Simulation summary

When BaAl4Se7 [Pc] (at 300 K) is calculated with r²SCAN+rVV10, the lattice thermal conductivity along the a axis within a single 100 nm grain is 0.55 W/(m·K), the phonon thermal conductivity in the b direction inside one 100 nm grain is 0.47 W/(m·K) and the phonon thermal conductivity in the c direction inside one 100 nm grain is 0.44 W/(m·K).
We ran r2SCAN on ilmenite CdSnO3 [R-3] (at 600 K) and found that its lattice thermal conductivity along the a axis within a single 100 nm grain is 3.1 W/(m·K), its phonon thermal conductivity in the b direction inside one 100 nm grain is 3.1 W/(m·K) and its phonon thermal conductivity in the c direction inside one 100 nm grain is 2.2 W/(m·K).
When VO(PO<sub>4</sub>) [P4/n] (300 K) is calculated with r²SCAN+rVV10, the lattice thermal conductivity along the a axis within a single 100 nm grain is 9.0 W/(m·K), the phonon thermal conductivity in the b direction inside one 100 nm grain is 9.0 W/(m·K) and the phonon thermal conductivity in the c direction inside one 100 nm grain is 2.5 W/(m·K).
We ran r2SCAN on Sm<sub>3</sub>MnGaS<sub>7</sub> [P6<sub>3</sub>] (300 K) and found that its lattice thermal conductivity along the a axis within a single 100 nm grain is 1.0 W/(m·K), its phonon thermal conductivity in the b direction inside one 100 nm grain is 1.0 W/(m·K) and its phonon thermal conductivity in the c direction inside one 100 nm grain is 1.7 W/(m·K).
We ran r2SCAN on Sr<sub>2</sub>CuFeO<sub>3</sub>S [P4/nmm] (300 K) and found that its lattice thermal conductivity along the a axis within a single 100 nm grain is 2.6 W/(m·K), its phonon thermal conductivity in the b direction inside one 100 nm grain is 2.6 W/(m·K) and its phonon thermal conductivity in the c direction inside one 100 nm grain is 0.89 W/(m·K).
We ran r²SCAN+rVV10 on CdAlAsSe [R3m] (600 K) and found that its lattice thermal conductivity along the a axis within a single 100 nm grain is 3.8 W/(m·K), its phonon thermal conductivity in the b direction inside one 100 nm grain is 3.8 W/(m·K) and its phonon thermal conductivity in the c direction inside one 100 nm grain is 2.1 W/(m·K).
We ran r²SCAN+rVV10 on CoGeTe3 [R-3] (at 600 K) and found that its lattice thermal conductivity along the a axis within a single 100 nm grain is 4.0 W/(m·K), its phonon thermal conductivity in the b direction inside one 100 nm grain is 4.0 W/(m·K) and its phonon thermal conductivity in the c direction inside one 100 nm grain is 0.46 W/(m·K).
We ran r2SCAN on BaLaSi<sub>4</sub>N<sub>7</sub> [P6<sub>3</sub>mc] (600 K) and found that its lattice thermal conductivity along the a axis within a single 100 nm grain is 1.8 W/(m·K), its phonon thermal conductivity in the b direction inside one 100 nm grain is 1.8 W/(m·K) and its phonon thermal conductivity in the c direction inside one 100 nm grain is 1.8 W/(m·K).
When CaB<sub>2</sub>C<sub>2</sub> [I4/mcm] (300 K) is calculated with r2SCAN, the lattice thermal conductivity along the a axis within a single 100 nm grain is 32 W/(m·K), the phonon thermal conductivity in the b direction inside one 100 nm grain is 32 W/(m·K) and the phonon thermal conductivity in the c direction inside one 100 nm grain is 9.1 W/(m·K).
When K<sub>2</sub>CaZrSe<sub>4</sub> [P2/m] (600 K) is calculated with r²SCAN+rVV10, the lattice thermal conductivity along the a axis within a single 100 nm grain is 1.3 W/(m·K), the phonon thermal conductivity in the b direction inside one 100 nm grain is 1.7 W/(m·K) and the phonon thermal conductivity in the c direction inside one 100 nm grain is 1.0 W/(m·K).
We ran r²SCAN+rVV10 on buckhornite (Pb<sub>2</sub>BiAuTe<sub>2</sub>S<sub>3</sub>) (300 K) (remark: metallic, and in good metals electrons carry most of the heat; the lattice part leaves out scattering by electrons, so may be too high) and found that its lattice thermal conductivity along the a axis within a single 100 nm grain is 1.8 W/(m·K), its phonon thermal conductivity in the b direction inside one 100 nm grain is 1.1 W/(m·K) and its phonon thermal conductivity in the c direction inside one 100 nm grain is 0.32 W/(m·K).
When Ag4MnGe2S7 [Cc] (at 300 K) is calculated with r2SCAN, the lattice thermal conductivity along the a axis within a single 100 nm grain is 0.36 W/(m·K), the phonon thermal conductivity in the b direction inside one 100 nm grain is 0.29 W/(m·K) and the phonon thermal conductivity in the c direction inside one 100 nm grain is 0.32 W/(m·K).
When LaAlSe<sub>2</sub> [Pm] (600 K) is calculated with r2SCAN, the lattice thermal conductivity along the a axis within a single 100 nm grain is 2.0 W/(m·K), the phonon thermal conductivity in the b direction inside one 100 nm grain is 2.7 W/(m·K) and the phonon thermal conductivity in the c direction inside one 100 nm grain is 2.1 W/(m·K).
When SrMnSbO<sub>6</sub> [P312] (300 K) is calculated with r²SCAN+U, the lattice thermal conductivity along the a axis within a single 100 nm grain is 2.6 W/(m·K), the phonon thermal conductivity in the b direction inside one 100 nm grain is 2.6 W/(m·K) and the phonon thermal conductivity in the c direction inside one 100 nm grain is 1.9 W/(m·K).
When AcPaS<sub>4</sub> [P4/mmm] (600 K) is calculated with r²SCAN+rVV10, the lattice thermal conductivity along the a axis within a single 100 nm grain is 2.2 W/(m·K), the phonon thermal conductivity in the b direction inside one 100 nm grain is 2.2 W/(m·K) and the phonon thermal conductivity in the c direction inside one 100 nm grain is 1.3 W/(m·K).
We ran r2SCAN on AlSiP [R3m] (300 K) and found that its lattice thermal conductivity along the a axis within a single 100 nm grain is 33 W/(m·K), its phonon thermal conductivity in the b direction inside one 100 nm grain is 33 W/(m·K) and its phonon thermal conductivity in the c direction inside one 100 nm grain is 23 W/(m·K).